Simulation summary

Compound, Space group, Method, Volume of the conventional unit cell [Å³], Number of formula units Z
Co2 Se3 Te1, Pc, DFT (r2SCAN), 223.7, 2